Ta4CoIr3Ge4 (R3m) by DFT (PBEsol) => enthalpy of mixing ΔH_mix from the P-43m end members TaCoGe and TaIrGe 12.30 meV per atom